According to r2SCAN meta-GGA, rhombohedral Ga₂Pd₄MgSc (space group No. 166) has a mean Bader basin volume (Sc) of 9.8 Å³, a mean Bader basin volume (Mg) of 5.3 Å³, a mean Bader basin volume (Pd) of 19.9 Å³ and a mean Bader basin volume (Ga) of 14.3 Å³.

At the PBEsol+DMFT level, a Zn_Mn center in φ-Al₁₀Mn₃ (1 in 6) shows a largest lasting moment of a d shell in the paramagnet of 0.789 μB and a largest instantaneous moment of a d shell of 2.049 μB.